Simulation summary

When Ba2Ir3AgSn4 [P-4m2] is calculated with r2SCAN, the unscreened plasma energy of free electrons is 3.46 eV, the least unscreened plasma energy over polarisations is 2.05 eV, the lowest plasmon is 11.73 eV, the plasmonic quality −ε1/ε2 at 633 nm is 0.39, the sunlight absorbed by an opaque piece is 41 % and the daylight through a 10 nm film is 37 %. When Au6MoZn [P4/mmm] is calculated with r²SCAN-L (remark: doubtful: a missing or small moment may come from starting with too little spin, or none), the density of states within about 0.2 eV of the Fermi level is 0.942 states/eV per atom and the largest spin moment on one atom is 0.000 μB. When BiPtSe [P2_13] is calculated with r2SCAN, the phonon energy below which half of the resistivity at 77 K lies is 8.9 meV. When Fe2Ni3 [Fdd2] is calculated with r2SCAN, the volume is 11 Å³ per atom. We ran r²SCAN+SOC on hole-type charge carriers in Cd2HgSe3 [Cc] (remark: The undoped crystal's own electrons and holes change the coefficient by 10 μV/K or more up to 10¹⁸ per cm³ at 600 K and up to 10¹⁹ at 900 K, and the second set's often at heavier doping and lower temperature too. Those values, of which some even have their sign reversed, hang on the gap, and on giving electrons and holes the same relaxation time. r2SCAN usually makes a gap too narrow. HSE06 gives these bands a gap of 0.81 eV) and found that its highest power factor over relaxation time (with a coefficient of at least 100 microvolt per K, 300 K) is 6.2 ×10¹⁰ W/(m K² s) and its highest power factor over relaxation time (with a coefficient of at least 100 microvolt per K, 600 K) is 25 ×10¹⁰ W/(m K² s). When Ag5F8La [I-4m2] is calculated with HSE06, the electronic permittivity is 2.94, the refractive index is 1.72, the birefringence is 0.012, the reflectance below the gap is 0.070 and the electronic polarisability is 20.1 Å³ per formula unit. When Ba2CuP2 [Cmc21] is calculated with MS-B86bl (remark: doubtful: it includes the strain energy of another functional's geometry), the energy of formation is -0.8 eV per atom. When AsB2P [I-42d] is calculated with HSE06, the calculated band gap is 1.9 eV. We ran r2SCAN on SrUO4 [R-3m] and found that its mean electron mass is 4.10 electron masses. When Ba3O12PbSn4 [R3m] is calculated with a fit to the RPA's screening (on r²SCAN's bands), the inverse range of the screening is 1.41 Å⁻¹. When AgHgCdAlS4 [I-4] (carriers: electrons) is calculated with PBEsol, with the gap widened to HSE06's, the electronic permittivity with the gap widened to HSE06's is 5.8 and the static permittivity with the gap widened to HSE06's is 10.8. When the tetragonal ScPO4 (100)/cubic InP (110) interface is calculated with r²SCAN+rVV10, the work of separation is 0.832 J/m², the shortest distance across is 2.30 Å and the interface dipole is 0.140 eV. We ran r2SCAN on La2Ag6Zn3 [P-62m] and found that its width of hyperbolic range is 0.00 eV and its mean interband ε2 from 800 to 2500 nm is 46. We ran HSE06+SOC on electrons in La2Bi4O9 [C2] and found that its Seebeck coefficient at 300 K (doping 1e+18 per cm³) is -620 μV/K, its Seebeck coefficient at 300 K (doping 1e+19 per cm³) is -422 μV/K, its Seebeck coefficient at 300 K (doping 1e+20 per cm³) is -224 μV/K and its Seebeck coefficient at 300 K (doping 1e+21 per cm³) is -59 μV/K. We ran r2SCAN on C2S2Sc3Ti [P3m1] and found that its mean Bader basin volume (Sc) is 9.7 Å³, its mean Bader basin volume (Ti) is 9.1 Å³, its mean Bader basin volume (C) is 16.8 Å³ and its mean Bader basin volume (S) is 22.2 Å³. We ran r2SCAN on CuPd5Sb [P4/mmm] (remark: metallic, and in good metals electrons carry most of the heat) and found that its bulk over shear modulus is 3.41, its longitudinal sound speed is 4.52 km/s, its transverse sound speed is 2.08 km/s, its mean sound speed is 2.34 km/s, its Debye temperature is 275 K and its minimum lattice thermal conductivity is 0.75 W/(m K). We ran PBEsol on O6Ra2SbY [Fm-3m] and found that its volume is 15 Å³ per atom. We ran r²SCAN+rVV10 on amorphous Zn40Ga24Si21Sn15 oxide (remark: a learned potential made the glass) and found that its harmonic heat capacity (100 K) is 0.216 J/(g K), its harmonic heat capacity (150 K) is 0.315 J/(g K), its harmonic heat capacity (200 K) is 0.392 J/(g K), its harmonic heat capacity (250 K) is 0.451 J/(g K), its harmonic heat capacity (300 K) is 0.496 J/(g K) and its harmonic heat capacity (400 K) is 0.558 J/(g K). We ran r2SCAN on ZnAl2GeN4 [I-42m] (at 300 K) and found that its frequency below which heat is carried in 100 nm grains (50%) is 146 cm-1 and its frequency below which heat is carried in 100 nm grains (90%) is 335 cm-1. When KLuBeS3 [Cmcm] is calculated with r2SCAN, the energy above hull is 43 meV/atom, the cohesive energy is 4.76 eV/atom and the density is 3.90 g/cm³. When FeY2 [I4/mmm] is calculated with r²SCAN+rVV10, the colour CIELAB (L*) is 78, the colour CIELAB (a*) is -3, the colour CIELAB (b*) is 8 and the colour CIELAB (C*) is 8. When MnPt3Rh [Cmcm] is calculated with r2SCAN, the nearest neighbours (Mn–Pt) is 2.71 Å, the nearest neighbours (Rh–Pt) is 2.71 Å and the nearest neighbours (Pt–Pt) is 2.74 Å. We ran r2SCAN on AlCrCu [P4/nmm] (remark: metallic, and in good metals electrons carry most of the heat) and found that its bulk over shear modulus is 1.29, its longitudinal sound speed is 5.98 km/s, its transverse sound speed is 3.69 km/s, its mean sound speed is 4.07 km/s, its Debye temperature is 519 K and its minimum lattice thermal conductivity is 1.4 W/(m K). We ran r2SCAN on Ga2IrLa [P2_1/m] and found that its field gradient Vzz (La) is 11.5 ×10²¹ V/m², its field gradient's asymmetry (La) is 0.74, its quadrupole coupling size (La) is 57.1 MHz, its highest NQR line (La) is 11.5 MHz, its field gradient Vzz (Ga) is 6.39 ×10²¹ V/m² and its field gradient's asymmetry (Ga) is 0.33. When As2CuLa2O2Zn [P-4m2] is calculated with r2SCAN, the width of hyperbolic range is 0.66 eV and the mean interband ε2 from 800 to 2500 nm is 4.3. We ran r²SCAN+rVV10 on P4/mmm TiAlN2(001) [rock salt (100)] on F-43m ScAuSn(100) and found that its shortest distance across is 2.24 Å and its interface dipole is -2.47 eV. When CuCoSiS4 [Imma] is calculated with r2SCAN, the electrons per atom (filled shells, Cu 3d) is 9.7, the band centre from the valence band top (filled shells, Cu 3d) is -2.31 eV, the electrons per atom (filled shells, Co 3d) is 7.7, the band centre from the valence band top (filled shells, Co 3d) is -2.09 eV, the electrons per atom (filled shells, Si 3p) is 2.2 and the electrons per atom (filled shells, S 3p) is 4.6. We ran r2SCAN on As2In5Sb3 [R3m] and found that its density of states within about 0.2 eV of the Fermi level is 0.033 states/eV per atom. When La7GeBi2N2 [I4/mmm] is calculated with r²SCAN+rVV10, the elastic constant (C11) is 124 GPa, the elastic constant (C12) is 30.9 GPa, the elastic constant (C13) is 37.1 GPa, the elastic constant (C33) is 127 GPa, the elastic constant (C44) is 24.3 GPa and the elastic constant (C66) is 35.4 GPa. When CoGa2GeO6 [C2/c] is calculated with r²SCAN+U, the distance to the next valence band of its spin is 0.04 eV. When Ga4O7Sr [C2/c] is calculated with r²SCAN+SOC, the valence spin splitting is 0.00 meV, the valence spin splitting coefficient α is 0.00 eV Å, the conduction spin splitting is 0.00 meV and the conduction spin splitting coefficient α is 0.00 eV Å. We ran HSE06+SOC on hole-type charge carriers in beta-O2Se and found that its Seebeck coefficient at 900 K (doping 1e+18 per cm³) is 789 μV/K, its Seebeck coefficient at 900 K (doping 1e+19 per cm³) is 590 μV/K, its Seebeck coefficient at 900 K (doping 1e+20 per cm³) is 394 μV/K and its Seebeck coefficient at 900 K (doping 1e+21 per cm³) is 208 μV/K.